First-principles data

| crystal | symmetry | system | method | result |
|---|---|---|---|---|
| Ga2In2S3Se | R3m, no. 160 | - | r2SCANh | calculated Eg (direct) 1.760 eV |
| AgCuGeSe3 | Cc, no. 9 | - | DFT-r2SCAN | energy above the convex hull 20 meV atom⁻¹; cohesive energy 3.30 eV/atom; volumetric mass density 5.66 g/cm^3 |
| ErGeNaO4 | Pnma, no. 62 | 300 K | DFT-r2SCAN | intragrain lattice thermal conductivity along a for a grain size of 100 nm 2.6 W m⁻¹ K⁻¹; single-grain lattice thermal conductivity κl (b axis, 100 nm grain) 4.1 W m⁻¹ K⁻¹; c-axis lattice thermal conductivity of a single 100 nm grain 2.9 W m⁻¹ K⁻¹ |
| Ba2H6Mg(10-10) surface | P-3m1, no. 164 | BaH termination above 2 H, from the bulk band edges | DFT-HSE06 | surface electron affinity -0.31 eV |
| O4PTl3 | P6_3, no. 173 | - | DFT-HSE06 | calculated bandgap energy 3.57 eV |
| P-3m1 TiS2(0001) on P63/mmc InSe(0001) | - | - | r2SCAN+rVV10 | work of separation W_sep 0.24 J/m^2; closest atomic contact across the interface 3.43 Å; interface dipole 0.36 eV |
| AgPd6Rh | C2/m, no. 12 | - | r2SCAN + spin-orbit coupling | orbital magnetic moment of silver with spins along the b axis 0.003 Bohr magnetons |
| ClHg2Sb3 | C2/c, no. 15 | - | r2SCAN+rVV10 | energy above the convex hull 15 meV atom⁻¹; cohesive energy 2.10 eV/atom; volumetric mass density 7.25 g/cm^3; spin-orbit-corrected formation energy per atom -0.240 eV/atom |
| Ba2CeS4 | Pbam, no. 55 | - | DFT-HSE06 | calculated smallest direct gap 2.39 eV |
| O31Sr16V8 | P1, no. 1 | - | r2SCAN+U | second-order elastic constant C11 225 GPa; second-order elastic constant C12 76.9 GPa; second-order elastic constant C13 78.8 GPa; second-order elastic constant C22 213 GPa; second-order elastic constant C23 77.3 GPa; second-order elastic constant C33 212 GPa |
| Al6BaPt4 | P-6m2, no. 187 | neutral native Al interstitial, 33-atom supercell | MS1 | DOS near EF (about ±0.4 eV) 0.327 states/eV per atom |
| In2AsBi | I-42d | - | DFT-PBEsol | wavenumber of the lowest-lying optical phonon at the Brillouin zone centre (negative if imaginary) 28.81 cm^-1 |
| alpha-Ta2C | P-3m1 | - | vdW-DF-C09 | wavenumber of the lowest-lying optical phonon at the Brillouin zone centre (negative if imaginary) 129.8 cm^-1 |
| InGaZnO4 | P2/m | N on O's site next to N on O's site, an ordered alloy | DFT-r2SCAN | metastable transition level ε(+/0) measured from the VBM 1.04 eV; metastable transition level ε(0/-) measured from the VBM 1.25 eV |
| Li3Sn4Zn2 | P6_3/mmc, no. 194 | - | DFT-r2SCAN | electric field gradient Vzz at Zn 2.21 ×10²¹ V/m²; asymmetry parameter of the electric field gradient at Zn 0.00; absolute value of the nuclear quadrupole coupling constant of zinc 6.52 MHz; highest zero-field quadrupole resonance frequency of the Zn nuclei 1.95 MHz |
| CrHf2N | Immm, no. 71 | - | PET-OMat-S (machine-learned potential) | formation energy from the elements -0.68 eV/atom |
| K8TaMo7O24 | P4/mmm | - | r2SCAN, from the optical spectrum | free-carrier plasma energy 4.03 eV |
| C17H18ClNO | P-1, no. 2 | - | r2SCAN+rVV10 | electron effective mass for density of states calculations 10 m₀; 300 K effective density of conduction-band states NC 8e+20 per cm³; energy separation to the next conduction band 0.00 eV; effective hole mass 12 m₀; mh* (DOS) 11 m₀; Nv at room temperature 9.1e+20 per cm³ |
| MgMnCm2O6 | P21/c | - | r2SCAN+U | effective mass of holes at 8° to the ab-plane normal 9.0 m₀; effective hole mass along a direction 8° from the a axis 26 m₀ |
| Fe4AlGe | P3m1 | element: N | the filling of voids (a learned potential's choice of filling) | inserted N per f.u. 1 |
| Co3P | I-4, no. 82 | - | PBEsol+DMFT | maximum long-time d-shell magnetic moment in the paramagnetic phase 0.636 Bohr magnetons; largest instantaneous d-shell magnetic moment 1.533 Bohr magnetons; quasiparticle mass enhancement 1.840 |
| TbZn2 | Imma, no. 74 | - | DFT-r2SCAN | unscreened free-carrier plasma energy ħω_p 4.18 eV; minimum Drude plasma frequency over polarization directions 3.70 eV; energy of the lowest-lying plasmon 13.28 eV; localized surface plasmon resonance quality factor −ε1/ε2 at 633 nm 0.47; total solar absorptance of an opaque surface 40 %; T_vis of a 10 nm film 37 % |
| NaNbS6 | Cc, no. 9 | - | DFT-r2SCAN | root-mean-square displacement of sodium atoms along a at 298 K 0.200 Å; rms displacement of Na along the b axis at 298 K 0.184 Å; u_rms,∥c(Na, 298 K) 0.211 Å; root-mean-square displacement of niobium atoms along a at 298 K 0.109 Å; rms displacement of Nb along the b axis at 298 K 0.115 Å; u_rms,∥c(Nb, 298 K) 0.089 Å |
| AgK3Pu2Se6 | C2/m, no. 12 | - | r2SCAN+rVV10 | average Bader volume per K atom 21.2 Å^3; average Bader volume per Ag atom 21.2 Å^3; average Bader volume per Pu atom 20.1 Å^3; average Bader volume per Se atom 36.0 Å^3 |